Calculated properties

LiV₃O₆ (space group P1) by r2SCAN+U shifted to the HSE06 gap -> n(0) 2.48, electronic dielectric constant 6.16, refractive index at 589 nm 2.85, zero-frequency electronic birefringence Δn(0) 0.360, birefringence Δn at 589 nm 0.667, direct optical absorption onset E_onset at 1 μm⁻¹ 2.32 eV
Fm-3m Al(110) on P-3m1 La2O2Se(0001), fit 4 by r2SCAN+rVV10 (remark: this method failed a lab check: work of separation) -> W_sep 1.01 J/m2
CoNiCu2 (space group Imm2) by LDA (VWN) -> magnetization M 0.45 Bohr magnetons per atom
CdSbBr (space group P2₁/m) by optB88-vdW -> formation energy from the elements -0.59 eV per atom